| Compound | Space group | Case | Theory | Remark | Result |
|---|---|---|---|---|---|
| L12 Fe₃Ge | - | -1% [001] uniaxial strain | PBEsol+DMFT | - | largest lasting moment of a d shell in the paramagnet 1.577 μB; largest instantaneous moment of a d shell 2.205 μB; mass enhancement of the quasiparticles 3.929 |
| AgCoS₂ | P6₃/mmc | with the lattice vectors of AgMnS₂ | PBEsol+DMFT | - | largest lasting moment of a d shell in the paramagnet 0.047 μB; largest instantaneous moment of a d shell 1.262 μB |
| Nb2VPd9 | P4/mmm | - | PBEsol+DMFT | - | largest lasting moment of a d shell in the paramagnet 2.911 μB; largest instantaneous moment of a d shell 3.133 μB |
| ZrTi7O4 | P3m1 | - | PBEsol+DMFT | - | largest lasting moment of a d shell in the paramagnet 0.105 μB; largest instantaneous moment of a d shell 1.574 μB; mass enhancement of the quasiparticles 1.208 |
| Ta₃CrAl₂C₂ | P3m1 | - | PBEsol+DMFT | - | largest lasting moment of a d shell in the paramagnet 0.382 μB; largest instantaneous moment of a d shell 1.989 μB; mass enhancement of the quasiparticles 1.163 |
| AuNiSn4 | I-4m2 | - | PBEsol+DMFT | - | largest lasting moment of a d shell in the paramagnet 0.082 μB; largest instantaneous moment of a d shell 0.973 μB; mass enhancement of the quasiparticles 1.127 |
| La₂Cr₂O₃S₂ | I4/mmm | - | PBEsol+DMFT | not the ground state | largest lasting moment of a d shell in the paramagnet 3.815 μB; largest instantaneous moment of a d shell 3.885 μB |
| MgRu₂Al₃ | P4/mmm | - | PBEsol+DMFT | - | largest lasting moment of a d shell in the paramagnet 0.033 μB; largest instantaneous moment of a d shell 1.365 μB; mass enhancement of the quasiparticles 1.078 |
| CaRhZn | Imma | - | PBEsol+DMFT | - | largest lasting moment of a d shell in the paramagnet 0.046 μB; largest instantaneous moment of a d shell 0.997 μB; mass enhancement of the quasiparticles 1.056 |
| NiAlS₂ | I4̄2d | - | PBEsol+DMFT | - | largest lasting moment of a d shell in the paramagnet 0.926 μB; largest instantaneous moment of a d shell 1.038 μB |
| VS₂ | R3̄m | ε_biax = +1.6% in the (0001) plane, all other strains zero | PBEsol+DMFT | - | largest lasting moment of a d shell in the paramagnet 0.423 μB; largest instantaneous moment of a d shell 1.829 μB; mass enhancement of the quasiparticles 1.429 |
| Co₂PtNi | Pmma | P = 4 GPa | PBEsol+DMFT | - | largest lasting moment of a d shell in the paramagnet 0.896 μB; largest instantaneous moment of a d shell 1.661 μB; mass enhancement of the quasiparticles 2.226 |